Computed values

DFT-r2SCAN run on rhombohedral Zr₂B [R3m], (11-20) face, 7.9 Å film (remark: doubtful: the cells may differ in a second way, such as a distortion that only some of them made, so their differences needn't come from the stated change) finished: surface energy = 2.12 J/m²
DFT-HSE06 run on LaPdCd [P-62m], (10-10) surface, 13.2 Å film (remark: doubtful: it includes the strain energy of another functional's geometry) finished: surface energy = 1.08 J/m²
DFT-PBEsol run on orthorhombic Zr₄N [Cmce], (110) face finished: surface energy = 2.10 J/m²
r²SCAN+U run on monoclinic SrBi₂O₄ [C2/m], (100) face finished: surface energy = 0.06 J/m²